First-principles data

crystal	space group	method	result
CsKHgGe	No. 57	r2SCAN+rVV10	net moment per formula unit 0.00 μB
Mg3CdTa2O9	P3c1	r²SCAN	total magnetic moment per formula unit 0.00 μB
RbPbF3	R3c	r2SCAN+rVV10	total magnetic moment 0.00 μB/formula unit
IrPd14Ge5Te6	Cm	r²SCAN	magnetic moment 0.00 μB/formula unit